Simulation summary

At the r²SCAN level, MoCoP2 in P63/mmc shows a unit cell volume (8 atoms) of 104.3 Å³. At the r2SCAN+rVV10 level, triclinic C$_{16}$H$_{20}$CoN$_{14}$ in P-1, No. 2 shows a unit cell volume of 448.3 Å³ and a number of atoms in the cell of 51. According to HSE06+D3(BJ), Ga2Te3Se2 in C2/m has a unit cell volume of 375.2 Å³ and a number of atoms in the cell of 14. At the r²SCAN level, trigonal ScHfN$_2$ in P-3m1, No. 164 shows a unit cell volume (Z = 1) of 47.64 Å³. According to GGA-PBE, SnSi7 in R3m has a unit cell volume (hexagonal axes) of 531.1 Å³, a number of atoms in the cell of 24 and a volume per atom of 22.13 Å³. At the r²SCAN level, tetragonal VPd$_4$Al in P4/mmm, No. 123 shows a unit cell volume of 86.94 Å³, a number of atoms in the cell of 6 and a volume per atom of 14.49 Å³. According to r²SCAN, rhombohedral TlAsO$_3$ in R-3, No. 148 has a unit cell volume (hexagonal axes) of 1663 Å³ and a number of atoms in the cell of 90. At the r²SCAN level, tetragonal Ca$_3$Pd$_{15}$Sb$_2$ in P4/mmm, No. 123 shows a unit cell volume of 335.0 Å³, a number of atoms in the cell of 20 and a volume per atom of 16.75 Å³. At the r2SCAN+rVV10 level, Cu2GaAlS4 in I-4 shows a unit cell volume of 292.5 Å³ and a number of formula units Z of 2. At the GGA-PBEsol level, orthorhombic Ti$_4$Pd$_4$AgAu$_3$ in Imm2, No. 44 shows a unit cell volume of 375.0 Å³ and a number of atoms in the cell of 24. According to r²SCAN, rhombohedral LaCo$_3$Si$_7$ in R-3c, No. 167 has a unit cell volume (hexagonal axes) of 918.7 Å³ and a number of formula units Z of 6. At the optB86b-vdW level, orthorhombic iodine monochloride (ICl) in Cmcm, No. 63 (remark: doubtful: it relaxed to a cell whose proportions differ from the given one's by over 8%) shows a unit cell volume (8 atoms) of 267.6 Å³.